First-principles data

Calculations on CuAuBa2 (space group No. 225) (constrained to the Ca2AuCu lattice) with AM05 yield a D(E) averaged from about 0.2 eV below to about 0.2 eV above EF of 0.761 states/eV per atom and an average vF of 5.235 10⁵ m/s. Calculations on K2PdF4 (space group C2/m) (at 300 K) with r²SCAN yield a phonon thermal conductivity along the a axis of 1.4 W/(m K), a b-direction phonon thermal conductivity kph of 2.1 W/(m K) and a phonon thermal conductivity parallel to c of 1.5 W/(m K). Calculations on Cr2BaO4 (space group No. 59) with r2SCAN+U yield a bandgap pressure coefficient αP of 13.5 meV/GPa, a computed band gap volume deformation potential of -1.73 eV, a computed direct-gap volume deformation potential aV of -1.78 eV, a volume dependence of the magnetic moment, ∂ln m/∂ln V of 0.21 and a bulk modulus under hydrostatic loading of 128 GPa. With r2SCAN+rVV10, we obtain for a-In18As6Te58Se18 (at.%) (remark: a learned potential made the glass) a density (d) of 5.647 g/cm3, an elastic modulus of 22.840 GPa, an average CN of 2.913, an average bond length of 2.779 Å and a ΔEf of -0.141 eV per atom.